Mo4W3Ta in Immm
functional: DFT (r2SCAN)
states at the Fermi level per eV per atom of its element (Ta 5d): 0.31
states at the Fermi level per eV per atom of its element (W 5d): 0.33
states at the Fermi level per eV per atom of its element (Mo 4d): 0.39

InAu6Ca in Pm-3
functional: DFT (r2SCAN)
states at the Fermi level per eV per atom of its element (Ca 3d): 0.23
states at the Fermi level per eV per atom of its element (Au 5d): 0.061
states at the Fermi level per eV per atom of its element (In 5s): 0.10
states at the Fermi level per eV per atom of its element (In 5p): 0.46

PdZnIn in Cmcm
functional: DFT (r2SCAN)
states at the Fermi level per eV per atom of its element (Pd 4d): 0.14
states at the Fermi level per eV per atom of its element (Zn 3d): 0.007
states at the Fermi level per eV per atom of its element (In 5s): 0.090
states at the Fermi level per eV per atom of its element (In 5p): 0.36

SnAl2Mg5 in I4/mcm
functional: DFT (r2SCAN)
states at the Fermi level per eV per atom of its element (Al 3p): 0.70
states at the Fermi level per eV per atom of its element (Sn 5s): 0.056
states at the Fermi level per eV per atom of its element (Sn 5p): 0.49

Co2Dy5B6 in R-3m
functional: DFT (r2SCAN)
states at the Fermi level per eV per atom of its element (Dy 5d): 0.48
states at the Fermi level per eV per atom of its element (Co 3d): 0.42
states at the Fermi level per eV per atom of its element (B 2p): 0.078

Sc3AsOS in P21/m
functional: DFT (r2SCAN)
states at the Fermi level per eV per atom of its element (Sc 3d): 0.69
states at the Fermi level per eV per atom of its element (As 4s): 0.005
states at the Fermi level per eV per atom of its element (As 4p): 0.088
states at the Fermi level per eV per atom of its element (O 2p): 0.046
states at the Fermi level per eV per atom of its element (S 3p): 0.050

Cu2Pd7Sr3 in R-3m
functional: DFT (r2SCAN)
states at the Fermi level per eV per atom of its element (Sr 4d): 0.16
states at the Fermi level per eV per atom of its element (Pd 4d): 0.31
states at the Fermi level per eV per atom of its element (Cu 3d): 0.075

LaRh3P in I4mm
functional: DFT (r2SCAN)
states at the Fermi level per eV per atom of its element (La 5d): 0.21
states at the Fermi level per eV per atom of its element (La 4f): 0.070
states at the Fermi level per eV per atom of its element (Rh 4d): 0.54
states at the Fermi level per eV per atom of its element (P 3p): 0.25

Fe4MnMo in F-43m
functional: DFT (r2SCAN)
states at the Fermi level per eV per atom of its element (Mo 4d): 0.93
states at the Fermi level per eV per atom of its element (Mn 3d): 0.28
states at the Fermi level per eV per atom of its element (Fe 3d): 0.57

Fe3Mg2O8 in C2/m
functional: r²SCAN+U
states at the Fermi level per eV per atom of its element (Fe 3d): 0.19
states at the Fermi level per eV per atom of its element (O 2p): 0.19

Pd2AgB in R3m
functional: DFT (r2SCAN)
states at the Fermi level per eV per atom of its element (Pd 4d): 0.13
states at the Fermi level per eV per atom of its element (Ag 4d): 0.039
states at the Fermi level per eV per atom of its element (B 2p): 0.25

Rh2YSi in Cmcm
functional: DFT (r2SCAN)
states at the Fermi level per eV per atom of its element (Y 4d): 0.38
states at the Fermi level per eV per atom of its element (Rh 4d): 0.33
states at the Fermi level per eV per atom of its element (Si 3p): 0.26

Pd4CaSr2As3 in P-4m2
functional: DFT (r2SCAN)
states at the Fermi level per eV per atom of its element (Sr 4d): 0.29
states at the Fermi level per eV per atom of its element (Ca 3d): 0.16
states at the Fermi level per eV per atom of its element (Pd 4d): 0.40
states at the Fermi level per eV per atom of its element (As 4s): 0.039
states at the Fermi level per eV per atom of its element (As 4p): 0.58

Sn3Y4La2O2 in I4/mmm
functional: DFT (r2SCAN)
states at the Fermi level per eV per atom of its element (La 5d): 0.71
states at the Fermi level per eV per atom of its element (La 4f): 0.084
states at the Fermi level per eV per atom of its element (Y 4d): 0.61
states at the Fermi level per eV per atom of its element (Sn 5s): 0.004
states at the Fermi level per eV per atom of its element (Sn 5p): 0.17
states at the Fermi level per eV per atom of its element (O 2p): 0.031

Al3ZnMg3Ge2 in P-62m
functional: DFT (r2SCAN)
states at the Fermi level per eV per atom of its element (Zn 3d): 0.016
states at the Fermi level per eV per atom of its element (Al 3p): 0.20
states at the Fermi level per eV per atom of its element (Ge 4s): 0.033
states at the Fermi level per eV per atom of its element (Ge 4p): 0.22

Ir5Zr2MgB2 in P4/mbm
functional: DFT (r2SCAN)
states at the Fermi level per eV per atom of its element (Zr 4d): 0.41
states at the Fermi level per eV per atom of its element (Ir 5d): 0.27
states at the Fermi level per eV per atom of its element (B 2p): 0.066

Al2Au8La in P-1
functional: DFT (r2SCAN)
states at the Fermi level per eV per atom of its element (La 5d): 0.58
states at the Fermi level per eV per atom of its element (La 4f): 0.090
states at the Fermi level per eV per atom of its element (Au 5d): 0.074
states at the Fermi level per eV per atom of its element (Al 3p): 0.33

Ga2Ta5Ge in I4/mcm
functional: DFT (r2SCAN)
states at the Fermi level per eV per atom of its element (Ta 5d): 0.77
states at the Fermi level per eV per atom of its element (Ga 4s): 0.023
states at the Fermi level per eV per atom of its element (Ga 4p): 0.15
states at the Fermi level per eV per atom of its element (Ge 4s): 0.007
states at the Fermi level per eV per atom of its element (Ge 4p): 0.096

PdMg3La in P21/m
functional: DFT (r2SCAN)
states at the Fermi level per eV per atom of its element (La 5d): 0.94
states at the Fermi level per eV per atom of its element (La 4f): 0.095
states at the Fermi level per eV per atom of its element (Pd 4d): 0.11

MgNiIn in Fddd
functional: DFT (r2SCAN)
states at the Fermi level per eV per atom of its element (Ni 3d): 0.28
states at the Fermi level per eV per atom of its element (In 5s): 0.036
states at the Fermi level per eV per atom of its element (In 5p): 0.27

AlCuMg14 in P-6m2
functional: DFT (r2SCAN)
states at the Fermi level per eV per atom of its element (Cu 3d): 0.055
states at the Fermi level per eV per atom of its element (Al 3p): 0.41

In4ZnBa in Cmcm
functional: DFT (r2SCAN)
states at the Fermi level per eV per atom of its element (Ba 5d): 0.41
states at the Fermi level per eV per atom of its element (Zn 3d): 0.009
states at the Fermi level per eV per atom of its element (In 5s): 0.10
states at the Fermi level per eV per atom of its element (In 5p): 0.32

Nb3Ti2Hf2 in R-3m
functional: DFT (r2SCAN)
states at the Fermi level per eV per atom of its element (Hf 5d): 0.93
states at the Fermi level per eV per atom of its element (Ti 3d): 1.02
states at the Fermi level per eV per atom of its element (Nb 4d): 1.18

CaNi4Ga in Cmmm
functional: DFT (r2SCAN)
states at the Fermi level per eV per atom of its element (Ca 3d): 0.13
states at the Fermi level per eV per atom of its element (Ni 3d): 0.78
states at the Fermi level per eV per atom of its element (Ga 4s): 0.072
states at the Fermi level per eV per atom of its element (Ga 4p): 0.23

AuPd6Sc in P4/mmm
functional: DFT (r2SCAN)
states at the Fermi level per eV per atom of its element (Sc 3d): 0.34
states at the Fermi level per eV per atom of its element (Pd 4d): 0.89
states at the Fermi level per eV per atom of its element (Au 5d): 0.22

Ni3Y5 in P63/mcm
functional: DFT (r2SCAN)
states at the Fermi level per eV per atom of its element (Y 4d): 1.04
states at the Fermi level per eV per atom of its element (Ni 3d): 0.34

CrAu14Sb in Amm2
functional: DFT (r2SCAN)
states at the Fermi level per eV per atom of its element (Cr 3d): 0.44
states at the Fermi level per eV per atom of its element (Au 5d): 0.083
states at the Fermi level per eV per atom of its element (Sb 5s): 0.062
states at the Fermi level per eV per atom of its element (Sb 5p): 0.39

Al3AgMg2 in P63/mmc
functional: DFT (r2SCAN)
states at the Fermi level per eV per atom of its element (Ag 4d): 0.079
states at the Fermi level per eV per atom of its element (Al 3p): 0.29

Ca5Pd2Au in I4/mcm
functional: DFT (r2SCAN)
states at the Fermi level per eV per atom of its element (Ca 3d): 0.47
states at the Fermi level per eV per atom of its element (Pd 4d): 0.088
states at the Fermi level per eV per atom of its element (Au 5d): 0.040

AlGaZnAg3 in P21/m
functional: DFT (r2SCAN)
states at the Fermi level per eV per atom of its element (Ag 4d): 0.046
states at the Fermi level per eV per atom of its element (Zn 3d): 0.006
states at the Fermi level per eV per atom of its element (Ga 4s): 0.10
states at the Fermi level per eV per atom of its element (Ga 4p): 0.29
states at the Fermi level per eV per atom of its element (Al 3p): 0.29

AgSn2SbTe4 in P2/m
functional: r²SCAN+rVV10
states at the Fermi level per eV per atom of its element (Ag 4d): 0.035
states at the Fermi level per eV per atom of its element (Sn 5s): 0.066
states at the Fermi level per eV per atom of its element (Sn 5p): 0.14
states at the Fermi level per eV per atom of its element (Sb 5s): 0.007
states at the Fermi level per eV per atom of its element (Sb 5p): 0.32
states at the Fermi level per eV per atom of its element (Te 5s): 0.016

ordered Hf0.5Zr0.5Co in Cmcm
functional: DFT (r2SCAN)
states at the Fermi level per eV per atom of its element (Hf 5d): 0.51
states at the Fermi level per eV per atom of its element (Zr 4d): 0.61
states at the Fermi level per eV per atom of its element (Co 3d): 0.16